{"formula": "Sc₃Pd₂Ga₄", "sg": "P6̄", "xc": "DFT-r2SCAN", "volume of the conventional unit cell [Å³]": 156.0, "number of formula units Z": 1}
{"formula": "ordered CuBSe₁.₅S₀.₅", "sg": "C2", "xc": "DFT-HSE06", "volume of the conventional unit cell (16 atoms) [Å³]": 259.5}
{"formula": "ordered In₀.₈Ga₀.₂Sb", "sg": "Imm2", "xc": "SOGGA11", "unit cell volume (20 atoms) [Å³]": 687.3}
{"formula": "Ga₂Al₄P₃Sb₃", "sg": "Pmm2", "xc": "DFT-PBEsol", "volume of the unit cell (12 atoms) [Å³]": 292.8}
{"formula": "copper(I) sulfide", "sg": "Pn3̄m", "xc": "MACE-MPA-0 (machine-learned potential)", "unit cell volume (Z = 2) [Å³]": 122.1}
{"formula": "KGa₆", "sg": "Pm3̄m", "xc": "SevenNet-l3i5 (machine-learned potential)", "cell volume V [Å³]": 235.2, "number of formula units Z": 1}
{"formula": "ZrTiSe₄", "sg": "P2/m", "xc": "r²SCAN+rVV10", "unit cell volume [Å³]": 143.6, "number of formula units Z": 1, "volume per atom [Å³]": 23.93}
{"formula": "aluminum monosulfide", "sg": "R3̄m", "xc": "r²SCAN+rVV10", "volume of the conventional unit cell (hexagonal axes, 12 atoms) [Å³]": 261.8, "volume per atom [Å³]": 21.82}
{"formula": "rutile hafnium oxide", "xc": "DFT-PBE", "conventional cell volume [Å³]": 76.63, "number of formula units Z": 2, "volume per atom [Å³]": 12.77}
{"formula": "Zr₃Ru₂Ir", "sg": "P4/mmm", "xc": "HSE12s", "unit cell volume [Å³]": 103.5, "number of formula units Z": 1}
{"formula": "pyrite-type CdSe2", "sg": "Pa-3", "xc": "DFT-PBE", "volume of the unit cell (12 atoms) [Å³]": 307.7}
{"formula": "Pt₂IrZn", "sg": "Cmmm", "xc": "rSCAN", "conventional cell volume (Z = 2) [Å³]": 116.5}
{"formula": "In₂IBr", "sg": "Pmmn", "xc": "DFT-r2SCAN", "cell volume [Å³]": 281.4, "number of formula units Z": 2, "volume per atom [Å³]": 35.18}
{"formula": "PtNiGeSi", "sg": "P4mm", "xc": "DFT (LDA)", "volume of the conventional unit cell (4 atoms) [Å³]": 54.16}
{"formula": "CsNiRhCl₆", "sg": "P3̄1m", "xc": "r²SCAN+rVV10", "volume of the unit cell (Z = 2) [Å³]": 509.7}
{"formula": "Ga₄SnSb₂Se", "sg": "I4̄2m", "xc": "DFT-r2SCAN", "conventional cell volume (16 atoms) [Å³]": 446.2, "volume per atom [Å³]": 27.89}
{"formula": "Y₄MgGe₄", "sg": "Pnma", "xc": "DFT-r2SCAN", "unit cell volume [Å³]": 817.2, "number of atoms in the cell": 36, "volume per atom [Å³]": 22.70}
{"formula": "Zn₄MnTe₅", "sg": "I4̄", "xc": "r²SCAN+rVV10", "cell volume [Å³]": 574.2, "number of formula units Z": 2, "volume per atom [Å³]": 28.71}
{"formula": "Hg3S2F2", "sg": "I213", "xc": "DFT-r2SCAN", "cell volume [Å³]": 548.0, "number of formula units Z": 4}
{"formula": "BaCaGeS4", "sg": "P21/m", "xc": "rev-vdW-DF2", "unit cell volume [Å³]": 354.9, "number of atoms in the cell": 14}
{"formula": "AlCoF₆", "sg": "R3̄", "xc": "DFT-PBEsol", "volume of the conventional unit cell (hexagonal axes, 24 atoms) [Å³]": 274.1}
{"formula": "In₄Te₂SeS", "sg": "Pm", "xc": "MACE-MPA-0 (machine-learned potential)", "conventional cell volume [Å³]": 250.7, "number of formula units Z": 1, "volume per atom [Å³]": 31.34}
{"formula": "CoPt₂Ni", "sg": "Pmmm", "xc": "SevenNet-l3i5 (machine-learned potential)", "unit cell volume (Z = 1) [Å³]": 53.73, "volume per atom [Å³]": 13.43}
{"formula": "Na₂PdTe₂", "sg": "Immm", "xc": "DFT-r2SCAN", "unit cell volume (Z = 2) [Å³]": 274.4}
{"formula": "CaYPt₂", "sg": "P4/mmm", "xc": "PET-OMat-S (machine-learned potential)", "cell volume V [Å³]": 86.51, "number of atoms in the cell": 4, "volume per atom [Å³]": 21.63}
{"formula": "NaAgF₃", "sg": "Cc", "xc": "DFT-r2SCAN", "volume of the unit cell (Z = 4) [Å³]": 288.0, "volume per atom [Å³]": 14.40}
{"formula": "SrLaMnTiO₆", "sg": "Pc", "xc": "r²SCAN+U", "unit cell volume [Å³]": 241.0, "number of formula units Z": 2}
{"formula": "Ag₂HgGeTe₂Se₂", "sg": "Fmm2", "xc": "r²SCAN+rVV10", "unit-cell volume [Å³]": 923.2, "number of atoms in the cell": 32, "volume per atom [Å³]": 28.85}
{"formula": "HgAsP", "sg": "P3m1", "xc": "PET-OMat-S (machine-learned potential)", "remark": "doubtful: it relaxed to a cell whose proportions differ from the given one's by over 8%", "unit-cell volume (3 atoms) [Å³]": 82.97, "volume per atom [Å³]": 27.66}
{"formula": "BaSrSiO4", "sg": "P21/m", "xc": "DFT-r2SCAN", "cell volume V (Z = 2) [Å³]": 222.9}
{"formula": "ordered Sc₀.₆In₀.₄N", "sg": "Immm", "xc": "DFT-PBE", "unit cell volume [Å³]": 241.7, "number of atoms in the cell": 20, "volume per atom [Å³]": 12.09}
{"formula": "WC-type tantalum carbide", "xc": "DFT-r2SCAN", "volume of the conventional unit cell [Å³]": 23.00, "number of atoms in the cell": 2}